tetragonal Rh2CoSn [I4/mmm, #139]
functional: r²SCAN
mean Bader charge (Rh): -0.62 e
mean Bader charge (Co): 0.44 e
mean Bader charge (Sn): 0.79 e

cubic Pd13Te3(100) on tetragonal Sr2ZnN2(001)
functional: r2SCAN+rVV10 with HSE06 band edges
remark: this method failed a lab check: a barrier's change between two metals on one substrate
electron barrier: 1.09 eV
hole barrier: 0.53 eV

tetragonal Y2Rh5Sb2 [P4/mmm, #123]
functional: r²SCAN
calculated band gap with spin-orbit coupling: 0.00 eV

cubic PuNi4Cd [F-43m, #216]
functional: r²SCAN
interband ε2 (0.5 eV): 78
interband ε2 (0.75 eV): 61
interband ε2 (1 eV): 53
interband ε2 (1.25 eV): 38
interband ε2 (1.5 eV): 29
interband ε2 (2 eV): 22

monoclinic Ca6Bi2P [P2_1/c, #14]
functional: r2SCAN+rVV10
states at the Fermi level per eV per atom of its element (Ca 3d): 0.12
states at the Fermi level per eV per atom of its element (Bi 6s): 0.006
states at the Fermi level per eV per atom of its element (Bi 6p): 0.045
states at the Fermi level per eV per atom of its element (P 3p): 0.018

tetragonal Zn2TiO4, point defect Cu_i
functional: the study of a defect (r2SCAN, against HSE06's band edges)
defect's formation energy in mid-gap, under the growth that favours it: 1.85 eV
interstitial's formation energy in mid-gap, from its element: 1.85 eV

tetragonal ordered Cs0.5K0.5NaS [P4mm, #99]
functional: HSE06
calculated smallest direct gap: 3.389 eV

LaPtIn [P-62m], neutral In vacancy, In-rich
functional: r²SCAN
defect formation energy: 1.8 eV

NbRh2Cu [P4/mmm]
functional: r²SCAN
permittivity at 633 nm (ε1): 18
permittivity at 633 nm (ε2): 43

ZnGaAsS [R3m]
functional: GW (G0W0@r2SCAN)
calculated least direct gap: 2.15 eV
quasiparticle weight at valence top: 0.79
quasiparticle weight at conduction bottom: 0.80
calculated band gap with spin-orbit coupling: 2.05 eV
calculated least direct gap with spin-orbit coupling: 2.05 eV

orthorhombic La2CoNiGe4 [Amm2, #38]
functional: r²SCAN
nearest neighbours (Co–Ge): 2.34 Å
nearest neighbours (Ni–Ge): 2.35 Å
nearest neighbours (La–Ge): 3.19 Å

monoclinic SrSiN2 [P2_1/c, #14], point defect O_N, 4e site (0.29, 0.09, 0.92)
functional: r2SCAN with HSE06 band edges
zero phonon line (hole capture at charge -1): 3.00 eV
relaxation energy (hole capture at charge -1): 0.99 eV
mean phonon energy (hole capture at charge -1): 72 meV
lower bound on the Huang Rhys factor (hole capture at charge -1): 13.7
classical barrier to nonradiative capture (hole capture at charge -1): 1.02 eV
emission peak if radiative (hole capture at charge -1): 2.01 eV

Tl2MoSCl5 [I4mm]
functional: r2SCAN+U+rVV10
electron density of states mass: 4.8 m_e
effective density of conduction states at 300 K: 2.6e+20 per cm³
distance to the next conduction band of its spin: 0.01 eV
hole mass: 1.7 m_e
hole density of states mass: 1.7 m_e
effective density of valence states at 300 K: 5.4e+19 per cm³

SrAu9Zn3 [C2/m]
functional: Meep, on r2SCAN
wire-grid extinction ratio at 365 nm: 17.1 dB
wire-grid transmittance at 365 nm: 61 %

orthorhombic ordered Ba0.5Ca0.5O [Pnma, #62], point defect Ba_i
functional: DD-RSH-CAM
remark: further charges may be stable
transition level above valence band (+1/0): 5.01 eV
transition level below conduction band (+1/0): 0.65 eV

tetragonal BaNiPdAs2 [I-4m2, #119]
functional: r²SCAN
volume: 21 Å³/atom

monoclinic Y2Co3Ru3B4 [P2/m, #10]
functional: r²SCAN
shear modulus: 117 GPa
Young's modulus: 297 GPa
Poisson ratio: 0.27
density: 8.08 g/cm³
hydrostatic bulk modulus: 211 GPa
universal anisotropy index: 0.02

tetragonal SmAsSe [P4/nmm, #129]
functional: PBEsol
net moment: 1.7 μB/atom

monoclinic Ca2P2S6 [P2_1/c, #14], point defect Vac_P
functional: HSE06
transition level above valence band (+1/-1): 2.35 eV
transition level below conduction band (+1/-1): 1.87 eV
transition level above valence band (-1/-3): 3.12 eV
transition level below conduction band (-1/-3): 1.11 eV

trigonal HfZr2O6 [P-31m, #162]
functional: LDA
remark: doubtful
mean electron mass: 1.05 m_e

orthorhombic ScZr2Zn2 [Cmcm, #63]
functional: r²SCAN
interband ε2 (0.5 eV): 45
interband ε2 (0.75 eV): 44
interband ε2 (1 eV): 39
interband ε2 (1.25 eV): 32
interband ε2 (1.5 eV): 28
interband ε2 (2 eV): 23

orthorhombic POBr2F [Pnma, #62]
functional: G0W0@r2SCAN (with r2SCAN's spin-orbit coupling added)
calculated least direct gap by G0W0 with spin-orbit coupling: 7.64 eV
calculated excess of the least direct gap over the band gap by G0W0 with spin-orbit coupling: 0.00 eV

orthorhombic V3C2 [Cmcm, #63]
functional: r²SCAN
net moment: 0.0 μB/atom

monoclinic Cu3In2GaSe6 [C2, #5]
functional: r2SCAN with spin–orbit coupling
valence spin splitting: 0.00 meV
valence spin splitting coefficient α: 0.05 eV Å
conduction spin splitting: 0.00 meV
conduction spin splitting coefficient α: 0.23 eV Å